Calculated properties

crystal & symmetry & functional & result \\
\hline
La6C2N & C2/m & r²SCAN+rVV10 & resistivity times mean free path along worst axis 41.2 ×10⁻¹⁶ Ω m²; spin polarisation of current -9 % \\
Ba2Au2Bi & Immm & r²SCAN+rVV10 & field gradient Vzz (Ba) 5.17 ×10²¹ V/m²; field gradient's asymmetry (Ba) 0.68; quadrupole coupling size (Ba) 29.5 MHz; highest NQR line (Ba) 15.8 MHz; field gradient Vzz (Bi) -58.1 ×10²¹ V/m²; field gradient's asymmetry (Bi) 0.36 \\
rhombohedral Li2AgInCl6 & #146 & r2SCAN & hole mass (in the ab plane) 8.2 m_e; hole mass (along c) 4.2 m_e \\
Ca3In3SnBi2 & P-62m & r²SCAN+rVV10 & band centre from the Fermi level (filled shells, Sn 5p) -3.54 eV; electrons per atom (filled shells, Bi 6s) 1.8; band centre from the Fermi level (filled shells, Bi 6s) -11.30 eV; electrons per atom (filled shells, Bi 6p) 4.1; band centre from the Fermi level (filled shells, Bi 6p) -2.87 eV \\
orthorhombic intermetallic NiRu$_3$Ga$_4$ & Pmmm, No. 47 & r2SCAN & states at the Fermi level 0.34 per eV per atom \\
tetragonal Al$_2$SbBi & P$\bar{4}$m2, No. 115 & r²SCAN+SOC & volume 30.8 Å³ per atom \\
monoclinic ordered GaTeI$_{0.5}$Cl$_{0.5}$ & Cm, No. 8 & r²SCAN+rVV10 & mean Bader basin volume (Ga) 16.2 Å³; mean Bader basin volume (Te) 44.2 Å³; mean Bader basin volume (I) 47.0 Å³; mean Bader basin volume (Cl) 36.1 Å³ \\
Mg3CdTe4 & P-43m & r²SCAN+rVV10 & energy above hull 2 meV/atom; cohesive energy 3.00 eV/atom; density 4.29 g/cm³; formation energy with spin-orbit coupling -0.890 eV/atom \\